Task: estimate the LDA result for rock-salt CsCl.
Answer: unit cell volume 304.4 Å³ and number of formula units Z 4

Q: What does PBE give for Ag₃Na₃K₂Se₄ (Cm)?
A: The volume of the unit cell is 695.3 Å³, the number of atoms in the cell is 24 and the volume per atom is 28.97 Å³.

Task: estimate the r2SCAN result for Na2SO3 (P-3).
Answer: unit-cell volume (12 atoms) 155.8 Å³

Q: What does HSE06+D3 give for Zr₃Po₃Cl₁₄ (P1̄)?
A: The conventional cell volume is 1140 Å³ and the number of formula units Z is 2.

Q: What does rSCAN give for PtLa (P6₃/mmc)?
A: The conventional cell volume (4 atoms) is 106.4 Å³.

Task: estimate the PBE result for AlNi₂As (Pmn2₁).
Answer: unit-cell volume 108.4 Å³, number of formula units Z 2 and volume per atom 13.55 Å³

Task: estimate the r2SCAN result for AcInNa₂F₈ (P2/m).
Answer: unit cell volume (12 atoms) 172.0 Å³

Q: What does PET-MAD-S 1.6 (machine-learned potential) give for CuW₂Ta (Fm3̄m)?
A: The cell volume (Z = 4) is 246.2 Å³ and the volume per atom is 15.38 Å³.